formula; symmetry; theory; Poisson's ratio (Hill)
cubic Ba3Ta4O12 (barium tantalum oxide); Im-3m; PBEsol; 0.256